Simulation summary

Calculations on a (101) slab of Ti₅Ga₃ (space group No. 140) (8.9 Å film) with HSE06 (remark: doubtful: it includes the strain energy of another functional's geometry) yield a surface energy of 1.86 J/m².
Calculations on a (001) slab of CsTi₂Cl₇ (space group No. 11) (terminated by CsCl₃ over Ti₂Cl) with r2SCAN+U+rVV10 yield a surface energy of 0.19 J/m².
With MACE-MPA-0 (machine-learned potential), we obtain for a (112̄0) slab of Ir₃Zn (space group No. 187) (5.4 Å film) a surface energy of 2.31 J/m².
Calculations on the (10-10) surface of TiNi2 (space group P63/mmc) (8.1 Å film) with PET-OMat-S (machine-learned potential) yield a surface energy of 2.17 J/m².
With r2SCAN+rVV10, we obtain for a (001) slab of marcasite-type OsAs₂ a surface energy of 2.03 J/m².
With r2SCAN, we obtain for a (101̄1) slab of Mg₃Au (space group No. 165) (terminated by half a plane of MgAu over Mg) a surface energy of 1.07 J/m².
With r2SCAN, we obtain for a (211) slab of ordered Sr₀.₅Ca₀.₅Ga₂O₄ (space group No. 44) a surface energy of 1.25 J/m².
Calculations on a (312) slab of Nb₂Ni (space group No. 140) (no spin) with r2SCAN yield a surface energy of 2.60 J/m².
With r2SCAN, we obtain for a (001) slab of Mn₅Sc₃Ti₄O₁₆ (space group No. 6) (remark: may be polar) a surface energy of 1.20 J/m².
With r2SCAN, we obtain for a (100) slab of ScZr₂Ru₃ (space group No. 123) (terminated by half a plane of Ru over ScZr₂) a surface energy of 2.50 J/m².
With r2SCAN, we obtain for the (0001) surface of CaSnTeO6 (space group P312) (remark: may be polar) a surface energy of 2.11 J/m².
With r2SCAN, we obtain for a (031) slab of MgCoGa (space group No. 74) a surface energy of 1.34 J/m².
Calculations on a (112̄0) slab of ordered Mg₀.₂Cd₀.₈S (space group No. 160) (8.2 Å film) with HSE06 yield a surface energy of 0.43 J/m².
Calculations on a (101̄1) slab of Ca₃Ag₂Al₇ (space group No. 166) (terminated by half a plane of Ca over Al) with r2SCAN yield a surface energy of 1.00 J/m².
Calculations on the (010) surface of ScWB4 (space group Cmmm) with r2SCAN yield a surface energy of 2.45 J/m².
With r2SCAN, we obtain for a (100) slab of Ba₂SrWO₆ (space group No. 87) (terminated by O over O and Ba₂SrWO₂) a surface energy of 0.87 J/m².
Calculations on a (010) slab of GaAl₂Sb₃ (space group No. 9) (13.0 Å film) with LDA (remark: doubtful: it includes the strain energy of another functional's geometry) yield a surface energy of 0.68 J/m².
Calculations on the (11-22) surface of YRh5 (space group P6/mmm) with r2SCAN yield a surface energy of 2.04 J/m².
With r2SCAN+rVV10, we obtain for the (116) surface of MgGeP2 (space group I-42d) a surface energy of 1.01 J/m².
With HSE06, we obtain for a (100) slab of BiSO (space group No. 139) (3.9 Å film) (remark: doubtful: it includes the strain energy of another functional's geometry) a surface energy of 0.30 J/m².
Calculations on the (144) surface of Ge5Si11 (space group P1) with r2SCAN (remark: may be polar) yield a surface energy of 1.58 J/m².
With r2SCAN, we obtain for a (202̄1) slab of Si₂O₃ (space group No. 190) (remark: may be polar) a surface energy of 1.48 J/m².
With r2SCAN+rVV10, we obtain for a (032) slab of ordered Cd₀.₆Zn₀.₄Te₀.₂Se₀.₈ (space group No. 1) a surface energy of 0.47 J/m².
Calculations on a (101) slab of PbSiP₂ (space group No. 122) with r2SCAN+rVV10 (remark: perhaps lowered by a distortion) yield a surface energy of 0.66 J/m².